PBEsol predicts that the (110) surface of TaNb3 in Fm-3m (6.9 Å film) has a work function of 4.75 eV.
r²SCAN gives Er3Pt2(01-11) in P-3m1 a work function of 2.87 eV.
r²SCAN+rVV10 predicts that the (001) surface of CsPdSi in P4/nmm has a work function of 1.92 eV.
LDA gives a (001) thin film of indium(III) arsenide (about 14 Å thick, with N for the outermost As) a work function of 4.86 eV.
PBE predicts that Ta2NbC3(100) in C2/m (6.7 Å film) has a work function of 3.28 eV.
RPBE gives B2 AlRu(110) (8.5 Å film) a work function of 4.64 eV.
PBEsol predicts that a (100) film of Pd2Au3 (about 8 Å thick ({211} on the underlying cubic axes), with Ag for the outermost Pd) has a work function of 4.61 eV.
PBEsol gives a (110) thin film of CoAgAl2 (about 8 Å thick (on the ordered crystal's own axes)) a work function of 4.79 eV.
PBEsol predicts that Zr2TaC3(001) in I4/mmm (13.8 Å film) has a work function of 3.38 eV.
r²SCAN gives AcNiGe2(130) in Cmcm (no spin) a work function of 3.91 eV.
r²SCAN+rVV10 predicts that the (0001) surface of LiTh4Sb2Te3 in R-3m has a work function of 3.21 eV.
r²SCAN gives Li2PdSb(111) in Fm-3m a work function of 3.83 eV.